Calculations on positive charge carriers (holes) in rhombohedral Sr₂O(CN₂) (space group R3̄m, rhombohedral) with HSE06 with spin–orbit coupling yield a thermopower S with 1e+18 carriers/cm³ at 300 K of 629 uV/K, a thermopower S with 1e+19 carriers/cm³ at 300 K of 432 uV/K, a thermopower S with 1e+20 carriers/cm³ at 300 K of 247 uV/K and a thermopower S with 1e+21 carriers/cm³ at 300 K of 110 uV/K.